{"formula": "CuIrGeS4", "sg": "Imma", "case": "neutral Cu vacancy, 28-atom cell, from the pure elements", "xc": "DFT-LDA", "remark": "doubtful: it includes the strain energy of another functional's geometry", "formation energy [eV]": 1.0}
{"formula": "magnesium cobalt germanide (MgCoGe)", "sg": "P4/nmm", "case": "Vac_Mg^{0}, Mg-rich", "xc": "r2SCAN meta-GGA", "formation energy [eV]": 1.5}
{"formula": "niobium vanadium iodide (NbVI6)", "sg": "P-31m", "case": "Cu_i^{0}, 24-atom cell, from the pure elements", "xc": "MACE-MPA-0+D3(BJ) (machine-learned potential)", "formation energy [eV]": 1.0}
{"formula": "In3AlAs2Sb2", "sg": "P1", "case": "Vac_In^{0} (site 1 of 3), 32-atom cell, from the pure elements", "xc": "BLYP", "remark": "doubtful: it includes the strain energy of another functional's geometry", "formation energy [eV]": 1.4}
{"formula": "magnesium iron oxide (Mg2FeO4)", "sg": "Fddd", "case": "Fe_Mg^{0}, 28-atom cell, from the pure elements", "xc": "HSE06 hybrid DFT", "remark": "doubtful: it includes the strain energy of another functional's geometry", "formation energy [eV]": -1.5}
{"formula": "W2CrSe4Te2", "sg": "P3m1", "case": "neutral Se vacancy (site 3 of 4), 36-atom cell, from the pure elements", "xc": "PET-OMat-S (machine-learned potential)", "remark": "doubtful: it includes the strain energy of another functional's geometry", "formation energy [eV]": 3.6}
{"formula": "mercury zinc telluride (HgZnTe2)", "sg": "P1", "case": "Vac_Hg^{0} (site 2 of 3), 24-atom cell, from the pure elements", "xc": "PBEsol+D3(BJ)", "remark": "doubtful: it includes the strain energy of another functional's geometry", "formation energy [eV]": 1.9}
{"formula": "yttrium molybdenum oxide (YMoO3)", "sg": "Pnma", "case": "Vac_Y^{0}, Y-rich", "xc": "r2SCAN+U", "formation energy [eV]": 7.3}
{"formula": "Cd3STe2", "sg": "P3m1", "case": "Vac_Cd^{0} (site 5 of 6), 48-atom cell, from the pure elements", "xc": "DFT (PBEsol)", "remark": "doubtful", "formation energy [eV]": 2.2}
{"formula": "calcium iron silicide (CaFe2Si2)", "sg": "I4/mmm", "case": "Vac_Si^{0}, 25-atom cell, from the pure elements", "xc": "MACE-MPA-0 (machine-learned potential)", "formation energy [eV]": 3.0}
{"formula": "gold indium germanide (Au5InGe)", "sg": "P4/mmm", "case": "B_i^{0}, 28-atom cell, from the pure elements", "xc": "DFT (PBEsol)", "formation energy [eV]": 1.7}
{"formula": "hafnium titanium bromide (HfTiBr6)", "sg": "P-31m", "case": "H_i^{0}, 24-atom cell, from the pure elements", "xc": "MACE-MPA-0 (machine-learned potential)", "remark": "doubtful: it includes the strain energy of another functional's geometry", "formation energy [eV]": 1.0}
{"formula": "intermetallic Mg3Zr", "sg": "P4/mmm", "case": "Mg_i^{0}, 32-atom cell, Zr-rich", "xc": "PET-MAD-S 1.6 (machine-learned potential)", "formation energy [eV]": 2.4}
{"formula": "Chevrel-phase YMo6S8", "sg": "R-3", "case": "neutral S vacancy (next to 4 Mo), 30-atom cell, from the pure elements", "xc": "r2SCAN+SOC", "remark": "doubtful: it includes the strain energy of another functional's geometry", "formation energy [eV]": 3.7}
{"formula": "W5Si3", "sg": "I4/mcm", "case": "neutral W vacancy, site 4b at 0 0.5 0.25, W-rich", "xc": "r2SCAN meta-GGA", "formation energy [eV]": 0.4}
{"formula": "InCoTiSe3", "sg": "P21/m", "case": "neutral In vacancy, 36-atom cell, from the pure elements", "xc": "DFT (PBEsol)", "formation energy [eV]": 0.2}
{"formula": "In3Al2P2As3", "sg": "Imm2", "case": "Vac_As^{0} (next to 2 Al and 2 In), 30-atom cell, from the pure elements", "xc": "HSE06 hybrid DFT", "remark": "doubtful: it includes the strain energy of another functional's geometry", "formation energy [eV]": 3.6}
{"formula": "intermetallic HfCuZn", "sg": "P-6m2", "case": "Cu_Hf^{0}, 36-atom cell, from the pure elements", "xc": "DFT (PBEsol)", "formation energy [eV]": 1.2}
{"formula": "Ga3F8", "sg": "I4/mmm", "case": "neutral Ga vacancy, Ga-rich", "xc": "r2SCAN meta-GGA", "formation energy [eV]": 5.4}
{"formula": "titanium tantalum tungsten nitride (Ti4TaW5N10)", "sg": "Cm", "case": "Vac_N^{0}, N-rich", "xc": "r2SCAN meta-GGA", "formation energy [eV]": 1.6}
{"formula": "magnesium indium selenide (MgIn2Se4)", "sg": "P-42m", "case": "Vac_In^{0}, 28-atom cell, from the pure elements", "xc": "r2SCAN meta-GGA", "formation energy [eV]": 4.2}
{"formula": "CuFe2S3", "sg": "Pnma", "case": "neutral H interstitial, 24-atom cell, from the pure elements", "xc": "HSE06 hybrid DFT", "remark": "doubtful: it includes the strain energy of another functional's geometry", "formation energy [eV]": -3.9}
{"formula": "intermetallic Sr2Au3AgGa4", "sg": "P-4m2", "case": "Vac_Au^{0} (5-fold site), 30-atom cell, from the pure elements", "xc": "r2SCAN meta-GGA", "formation energy [eV]": 1.7}
{"formula": "pyrochlore yttrium dititanate", "sg": "Fd-3m", "case": "Vac_O^{0}, O-rich", "xc": "r2SCAN meta-GGA", "formation energy [eV]": 5.5}